According to r2SCAN shifted to the HSE06 gap + spin-orbit coupling, anti-Ruddlesden–Popper Ca4Bi2O has a calculated absorption onset relative to the band gap of 0.34 eV, a direct absorption onset at α = 10 μm⁻¹ of 1.91 eV, a direct absorption coefficient at 589 nm of 13 per μm and an ideal PCE at 0.5 μm absorber thickness (direct transitions only) of 20.6 %. According to r2SCAN+rVV10 shifted to the HSE06 gap, Ba2PH (P21/c) has a calculated absorption onset relative to the band gap of 0.10 eV, a direct absorption onset at α = 10 μm⁻¹ of 2.31 eV, a direct absorption coefficient at 589 nm of 2.2 per μm and an ideal PCE at 0.5 μm absorber thickness (direct transitions only) of 23.7 %. According to r2SCAN+rVV10 shifted to the HSE06 gap, K3NaAg2P2 (Pm) has a calculated absorption onset relative to the band gap of 0.40 eV, a direct absorption onset at α = 10 μm⁻¹ of 2.24 eV and an ideal PCE at 0.5 μm absorber thickness (direct transitions only) of 17.9 %. According to r2SCAN+U shifted to the HSE06 gap, AgV4O10 (P1) has a calculated absorption onset relative to the band gap of 0.09 eV, a direct absorption onset at α = 10 μm⁻¹ of 1.71 eV, a direct absorption coefficient at 589 nm of 4.4 per μm and an ideal PCE at 0.5 μm absorber thickness (direct transitions only) of 25.2 %.